Simulation summary

Formula	Symmetry	Theory	Result
Sr2Sb2Te	#139	r²SCAN+rVV10	Sr-site V_zz 0.97 ×10²¹ V/m²; asymmetry parameter of the electric field gradient at Sr 0.00; Sr quadrupolar coupling magnitude 7.15 MHz; maximum strontium nuclear quadrupole resonance (NQR) frequency 1.19 MHz; Sb-site V_zz -47.4 ×10²¹ V/m²; asymmetry parameter of the electric field gradient at Sb 0.00
VPd2Pt9	#123	r²SCAN	V-site V_zz -2.32 ×10²¹ V/m²; asymmetry parameter of the electric field gradient at V 0.00; V quadrupolar coupling magnitude 2.91 MHz; maximum vanadium nuclear quadrupole resonance (NQR) frequency 0.625 MHz; Pd-site V_zz -1.68 ×10²¹ V/m²; asymmetry parameter of the electric field gradient at Pd 0.00